{"formula": "orthorhombic Si2N2O", "sg": "Cmc21", "case": "substitutional phosphorus impurity at the silicon site (P_Si)", "xc": "HSE06", "charge-state transition level (−1/+1) referenced to the VBM [eV]": 4.68, "charge-state transition level (−1/+1) under the CBM [eV]": 1.92}
{"formula": "LaHPo", "sg": "P-6m2", "case": "H vacancy", "xc": "r2SCAN with HSE06 band edges", "charge-state transition level (0/+1) referenced to the VBM [eV]": 1.61, "charge-state transition level (0/+1) under the CBM [eV]": 0.62}
{"formula": "Ba5Ta4O15", "sg": "P-3m1", "case": "C on O's site, site 3e at 0.5 0 0", "xc": "r2SCAN with HSE06 band edges", "remark": "further charges may be stable", "charge-state transition level (−2/−1) referenced to the VBM [eV]": 2.63, "charge-state transition level (−2/−1) under the CBM [eV]": 1.90}
{"formula": "anorthite (CaAl2Si2O8)", "sg": "P-1", "case": "oxygen vacancy (V_O), site 2i at 0.01 0.07 0.33", "xc": "HSE06", "remark": "further charges may be stable", "charge-state transition level (0/+2) referenced to the VBM [eV]": 2.89, "charge-state transition level (0/+2) under the CBM [eV]": 3.84}